Calculated properties

IrPd4Al5 (P4/mmm) was studied in r²SCAN, where its interband ε2 (0.5 eV) equals 76, its interband ε2 (0.75 eV) equals 24, its interband ε2 (1 eV) equals 11, its interband ε2 (1.25 eV) equals 11, its interband ε2 (1.5 eV) equals 6.0 and its interband ε2 (2 eV) equals 4.7.

Within r²SCAN, Mg2IrGa6 (P-3m1) is found to have an interband ε2 (0.5 eV) of 60, an interband ε2 (0.75 eV) of 55, an interband ε2 (1 eV) of 46, an interband ε2 (1.25 eV) of 41, an interband ε2 (1.5 eV) of 44 and an interband ε2 (2 eV) of 23.

YMg$_{9}$Zn$_{2}$ (I4$_{1}$/amd) was studied in r²SCAN, where its interband ε2 (0.5 eV) equals 111, its interband ε2 (0.75 eV) equals 88, its interband ε2 (1 eV) equals 79, its interband ε2 (1.25 eV) equals 59, its interband ε2 (1.5 eV) equals 37 and its interband ε2 (2 eV) equals 21.

Nb$_{2}$GaC (niobium gallium carbide) (R3m) was studied in r²SCAN, where its interband ε2 (3 eV) equals 18 and its interband ε2 (5 eV) equals 13.

Mg$_{3}$Zn$_{8}$Ga (R3m) was studied in r²SCAN, where its interband ε2 (0.5 eV) equals 185, its interband ε2 (0.75 eV) equals 140, its interband ε2 (1 eV) equals 94, its interband ε2 (1.25 eV) equals 75, its interband ε2 (1.5 eV) equals 52 and its interband ε2 (2 eV) equals 28.

Ba$_{2}$YPt$_{4}$Sn$_{3}$ (P-4m2) was studied in r²SCAN, where its interband ε2 (3 eV) equals 9.0 and its interband ε2 (5 eV) equals 6.2.

Within r²SCAN, Ba$_{3}$ScTa$_{2}$O$_{9}$ (P-3m1) is found to have an interband ε2 (3 eV) of 0.02 and an interband ε2 (5 eV) of 1.8.

LaPd$_{2}$Zn (R-3m) was studied in r²SCAN, where its interband ε2 (0.5 eV) equals 48, its interband ε2 (0.75 eV) equals 51, its interband ε2 (1 eV) equals 33, its interband ε2 (1.25 eV) equals 25, its interband ε2 (1.5 eV) equals 18 and its interband ε2 (2 eV) equals 10.

Within r²SCAN, YZrNi$_{4}$ (F-43m) is found to have an interband ε2 (3 eV) of 17 and an interband ε2 (5 eV) of 7.3.

ScMgAg4 (Cmmm) was studied in r²SCAN, where its interband ε2 (0.5 eV) equals 51, its interband ε2 (0.75 eV) equals 26, its interband ε2 (1 eV) equals 16, its interband ε2 (1.25 eV) equals 15, its interband ε2 (1.5 eV) equals 15 and its interband ε2 (2 eV) equals 14.

Within r²SCAN, Sr$_{2}$LaGa$_{4}$ (Immm) is found to have an interband ε2 (3 eV) of 9.5 and an interband ε2 (5 eV) of 7.0.

Within r²SCAN, Pd$_{4}$CuSn (C2/m) is found to have an interband ε2 (0.5 eV) of 44, an interband ε2 (0.75 eV) of 37, an interband ε2 (1 eV) of 28, an interband ε2 (1.25 eV) of 23, an interband ε2 (1.5 eV) of 20 and an interband ε2 (2 eV) of 14.

Within r²SCAN, SrPdPtGa2 (P4/nmm) is found to have an interband ε2 (0.5 eV) of 114, an interband ε2 (0.75 eV) of 58, an interband ε2 (1 eV) of 32, an interband ε2 (1.25 eV) of 24, an interband ε2 (1.5 eV) of 19 and an interband ε2 (2 eV) of 9.8.

MgNi$_{4}$Sn$_{5}$ (C2/m) was studied in r²SCAN, where its interband ε2 (3 eV) equals 11 and its interband ε2 (5 eV) equals 8.9.

Within r2SCAN+rVV10, NbW$_{3}$Te$_{6}$Se$_{2}$ (Pmm2) is found to have an interband ε2 (0.5 eV) of 5.3, an interband ε2 (0.75 eV) of 1.4, an interband ε2 (1 eV) of 0.72, an interband ε2 (1.25 eV) of 0.90, an interband ε2 (1.5 eV) of 3.2 and an interband ε2 (2 eV) of 10.

Sr$_{2}$NiRhGe$_{2}$ (Ibam) was studied in r2SCAN+rVV10, where its interband ε2 (3 eV) equals 7.5 and its interband ε2 (5 eV) equals 4.2.

Ca$_{3}$Pd$_{2}$Sb$_{3}$ (Cmcm) was studied in r²SCAN, where its interband ε2 (0.5 eV) equals 11, its interband ε2 (0.75 eV) equals 12, its interband ε2 (1 eV) equals 14, its interband ε2 (1.25 eV) equals 9.0, its interband ε2 (1.5 eV) equals 11 and its interband ε2 (2 eV) equals 14.

Within r²SCAN, FeNiGa (P3m1) is found to have an interband ε2 (0.5 eV) of 40, an interband ε2 (0.75 eV) of 27, an interband ε2 (1 eV) of 21, an interband ε2 (1.25 eV) of 15, an interband ε2 (1.5 eV) of 16 and an interband ε2 (2 eV) of 16.

CrAlGe (Fdd2) was studied in r²SCAN, where its interband ε2 (0.5 eV) equals 39, its interband ε2 (0.75 eV) equals 32, its interband ε2 (1 eV) equals 19, its interband ε2 (1.25 eV) equals 19, its interband ε2 (1.5 eV) equals 24 and its interband ε2 (2 eV) equals 17.

Sr$_{2}$Ni$_{3}$CuSb$_{4}$ (P-4m2) was studied in r²SCAN, where its interband ε2 (3 eV) equals 10 and its interband ε2 (5 eV) equals 7.1.

Within r²SCAN, ScPdZn (I4mm) is found to have an interband ε2 (0.5 eV) of 10, an interband ε2 (0.75 eV) of 19, an interband ε2 (1 eV) of 24, an interband ε2 (1.25 eV) of 18, an interband ε2 (1.5 eV) of 15 and an interband ε2 (2 eV) of 16.

Within r²SCAN, YPd$_{4}$CuIn$_{2}$ (R-3m) is found to have an interband ε2 (3 eV) of 10 and an interband ε2 (5 eV) of 5.0.

Within r²SCAN, Ca3Au9Sn2 (Immm) is found to have an interband ε2 (0.5 eV) of 96, an interband ε2 (0.75 eV) of 71, an interband ε2 (1 eV) of 47, an interband ε2 (1.25 eV) of 32, an interband ε2 (1.5 eV) of 25 and an interband ε2 (2 eV) of 14.

Sc$_{2}$ZrRu$_{3}$ (P4/mmm) was studied in r²SCAN, where its interband ε2 (3 eV) equals 16 and its interband ε2 (5 eV) equals 12.

DyMg2Cu9 (P63/mmc) was studied in r²SCAN, where its interband ε2 (3 eV) equals 8.1 and its interband ε2 (5 eV) equals 5.8.

Ca$_{4}$ZnAl (P4/mmm) was studied in r²SCAN, where its interband ε2 (0.5 eV) equals 66, its interband ε2 (0.75 eV) equals 34, its interband ε2 (1 eV) equals 27, its interband ε2 (1.25 eV) equals 20, its interband ε2 (1.5 eV) equals 13 and its interband ε2 (2 eV) equals 7.1.

Within r²SCAN, Ba$_{2}$CaZn (P4/mmm) is found to have an interband ε2 (3 eV) of 3.6 and an interband ε2 (5 eV) of 2.9.

NbRhPt$_{2}$ (P4/mmm) was studied in r²SCAN, where its interband ε2 (0.5 eV) equals 41, its interband ε2 (0.75 eV) equals 53, its interband ε2 (1 eV) equals 40, its interband ε2 (1.25 eV) equals 31, its interband ε2 (1.5 eV) equals 30 and its interband ε2 (2 eV) equals 42.

Mg$_{3}$TaPd$_{12}$ (P4/mmm) was studied in r²SCAN, where its interband ε2 (3 eV) equals 15 and its interband ε2 (5 eV) equals 5.4.

VNiP$_{2}$ (Pnma) was studied in r²SCAN, where its interband ε2 (3 eV) equals 16 and its interband ε2 (5 eV) equals 15.

Within r²SCAN, Ta4CuB (No. 124) is found to have an interband ε2 (0.5 eV) of 68, an interband ε2 (0.75 eV) of 50, an interband ε2 (1 eV) of 45, an interband ε2 (1.25 eV) of 38, an interband ε2 (1.5 eV) of 28 and an interband ε2 (2 eV) of 24.

Ta3RhIr2 (P4/mmm) was studied in r²SCAN, where its interband ε2 (0.5 eV) equals 40, its interband ε2 (0.75 eV) equals 21, its interband ε2 (1 eV) equals 13, its interband ε2 (1.25 eV) equals 8.6, its interband ε2 (1.5 eV) equals 8.9 and its interband ε2 (2 eV) equals 18.